## InGaZnO4 [P2/m], Mg on Zn's site next to interstitial H, an ordered alloy
HSE06 results
binding energy of the complex (positive means attraction) for p-type limit, E<sub>F</sub> = E<sub>v</sub>: 0.01 eV
binding energy of the complex (positive means attraction) for E<sub>F</sub> = E<sub>v</sub> + E<sub>g</sub>/2: 0.01 eV
binding energy of the complex (positive means attraction) for n-type limit, E<sub>F</sub> = E<sub>c</sub>: 0.01 eV
binding energy of the complex (positive means attraction) for neutral defects: 0.01 eV